DFT results

Br6 Cu2 K2 Na1 [No. 12] / r2SCAN+U+rVV10 / states at the Fermi level 0.26 per eV per atom